Within r2SCAN+rVV10, a ZrRh$_3$(110)/BiAlO$_3$(11-20) junction is found to have a shortest film–substrate distance of 2.07 angstrom. Within r2SCAN+rVV10, an Ag(100)/XeF$_2$(101) junction is found to have a shortest film–substrate distance of 2.29 angstrom and an interface dipole of -1.10 eV. an Ir(110)/cubic ZnS(110) junction was studied in r2SCAN+rVV10, where its shortest film–substrate distance equals 2.25 angstrom and its interface dipole equals 0.45 eV. Within r2SCAN+rVV10, P63/mmc Ti(10-10) on P2/c YTaO4(010) is found to have a shortest film–substrate distance of 2.00 angstrom and an interface dipole of -0.39 eV. Fm-3m Co(100) on R-3m NaYS2(10-14) was studied in r2SCAN+rVV10, where its shortest film–substrate distance equals 2.44 angstrom and its interface dipole equals 1.10 eV. Within r2SCAN+rVV10, a Ni$_2$Ge(001)/LiC(101) junction is found to have a shortest film–substrate distance of 1.86 angstrom and an interface dipole of 1.98 eV. Within r2SCAN+rVV10, Pnnm CrB4(001) on F-43m GaSb(110) is found to have a shortest film–substrate distance of 2.12 angstrom and an interface dipole of 0.33 eV. Within r2SCAN+rVV10, a Ni$_3$Sn$_4$(001)/SrAs(10-10) junction is found to have a shortest film–substrate distance of 2.43 angstrom and an interface dipole of 1.71 eV. a CoPt(001)/cubic CdS(100) junction was studied in r2SCAN+rVV10, where its shortest film–substrate distance equals 2.28 angstrom and its interface dipole equals -1.87 eV. a SiO$_2$(100) [P4$_1$2$_1$2]/Ge(110) junction was studied in r2SCAN+rVV10, where its shortest film–substrate distance equals 1.81 angstrom. Within r2SCAN+rVV10, a RuO$_2$(100)/BP(110) junction is found to have a shortest film–substrate distance of 1.42 angstrom and an interface dipole of 0.19 eV. Within r2SCAN+rVV10, Immm Ti3B4(001) on Fm-3m HfO2(111) is found to have a shortest film–substrate distance of 2.01 angstrom.